First-principles data

When CaIn2Se4 (Cccm) (T/K = 600) is calculated with r2SCAN+rVV10, the third- to second-order force ratio F3/F2 in percent at classical thermal displacements is 26, the percentage contribution of four-phonon processes to the scattering of heat-carrying phonons is 16 and the coherence contribution to lattice thermal conductivity in percent is 26.